Computed values

[r2SCAN meta-GGA] Ca3FeO4 [No. 221] (remark: doubtful: the cell and its end members may not have kept one structure): formation energy referenced to the Fm-3m phases of CaO and FeO = 104.7 meV/atom